Simulation summary

We ran r2SCAN+rVV10 on C<sub>12</sub>H<sub>12</sub>Br<sub>4</sub>O<sub>2</sub> (C2/c) and found that its energy above hull is 233 meV/atom, its cohesive energy is 4.53 eV/atom and its density is 2.38 g/cm³.

When Pb<sub>4</sub>Sb<sub>5</sub>AsO<sub>18</sub>Br<sub>2</sub> (P3) is calculated with HSE06+D3, the net magnetic moment is 0.00 μB per atom.

We ran DFT-HSE06 on ZnCN<sub>2</sub> (I-4m2) and found that its net magnetic moment is 0.00 μB per atom.

When WNbTa<sub>14</sub> (Cmmm) is calculated with DFT-r2SCAN, the nearest neighbours (Ta–W) is 2.79 Å, the nearest neighbours (Ta–Nb) is 2.81 Å and the nearest neighbours (Ta–Ta) is 2.83 Å.

When Au<sub>4</sub>Ag<sub>2</sub>Sr (I4/mmm) is calculated with DFT-r2SCAN, the shear modulus is 24.7 GPa, the Young's modulus is 68.0 GPa, the Poisson ratio is 0.38, the density is 12.7 g/cm³, the hydrostatic bulk modulus is 93.8 GPa and the universal anisotropy index is 0.72.

We ran r2SCAN+rVV10 on a (101) slab of Mg<sub>2</sub>TeS (I-42d) (half a plane of Mg termination above Te, from the bulk band edges) and found that its surface ionization energy is 6.15 eV.

We ran HSE06 + spin-orbit coupling on Al0.5625Ga0.4375N/Al0.4375Ga0.5625N on GaN(0001) (remark: this method failed a lab check: barrier for holes) and found that its hole barrier from the first layer into the second is -0.050 eV.

When n-type carriers in UCaBa<sub>2</sub>O<sub>6</sub> (P2<sub>1</sub>/c) is calculated with r2SCAN + spin-orbit coupling (remark: The undoped crystal's own electrons and holes change the coefficient by 10 μV/K or more up to 10¹⁸ per cm³ at 900 K, and the second set's often at heavier doping and lower temperature too. Those values hang on the gap, and on giving electrons and holes the same relaxation time. r2SCAN usually makes a gap too narrow. HSE06 gives these bands a gap of 3.81 eV; The electrons are so heavy that they may hop rather than move in bands, which the calculation assumes), the Seebeck coefficient at 600 K (doping 1e+18 per cm³) is -815 μV/K, the Seebeck coefficient at 600 K (doping 1e+19 per cm³) is -616 μV/K, the Seebeck coefficient at 600 K (doping 1e+20 per cm³) is -417 μV/K and the Seebeck coefficient at 600 K (doping 1e+21 per cm³) is -212 μV/K.

We ran r2SCAN+rVV10 on In<sub>5</sub>AgS<sub>8</sub> (P-42m) (absolute temperature 600 K) and found that its median speed (heat carriers along the worst direction) is 1.4 km/s and its median lifetime (heat carriers along the worst direction) is 25 ps.

When glassy Si<sub>52</sub>H<sub>28</sub>N<sub>20</sub> (density 2.289 g/cm³) is calculated with r2SCAN with HSE06's shift (remark: a learned potential made the glass; this method failed a lab check: refractive index), the refractive index at 633 nm is 3.006.

We ran DFT-r2SCAN on Ga<sub>2</sub>Zr<sub>5</sub>Se<sub>2</sub> (Cmce) and found that its unscreened plasma energy of free electrons is 1.97 eV, its least unscreened plasma energy over polarisations is 1.86 eV, its lowest plasmon is 18.30 eV, its sunlight absorbed by an opaque piece is 47 %, its daylight through a 10 nm film is 28 % and its width of hyperbolic range is 0.00 eV.

When V<sub>8</sub>Al<sub>6</sub>BiLiO<sub>32</sub> (R3) is calculated with r2SCAN+rVV10, the volume is 12.1 Å³ per atom.